DFT results

| crystal | symmetry | case | method | T_c (iso. Eliashberg, r2SCAN, incl. any SOC correction) [K] |
|---|---|---|---|---|
| Y3ZnS2 | Cmcm | spin-orbit: if heavy | isotropic Eliashberg theory in r2SCAN | 1.5 |